Task: estimate the rev-vdW-DF2 result for delta-HfN.
Answer: E_form -1.9 eV/atom
When it is measured, the formation enthalpy is -369.2 kJ/mol (298.15 K).

Task: estimate the r2SCAN meta-GGA result for hexagonal SnHfCu₂ (P6₃/mmc).
Answer: E_form -0.2 eV/atom

Q: What does r2SCAN meta-GGA give for orthorhombic Ba₂Li₂Se₃ (Pnma) (no spin)?
A: The E_form is -1.9 eV/atom.

Q: What does r2SCAN meta-GGA give for orthorhombic MgYLa (Cmcm)?
A: The E_form is -0.1 eV/atom.

Task: estimate the GGA-PBEsol result for tetragonal InCu₂Pd (P4/mmm).
Answer: E_form -0.2 eV/atom

Q: What does r2SCAN meta-GGA give for Ni3InN (Pm-3m)?
A: The E_form is -0.1 eV/atom.

Task: estimate the r2SCAN meta-GGA result for hexagonal Ga₂RhCa₆ (P6̄2m).
Answer: E_form -0.4 eV/atom

Task: estimate the r2SCAN meta-GGA result for orthorhombic Ga₅Cu₃La₂ (Ibam).
Answer: E_form -0.6 eV/atom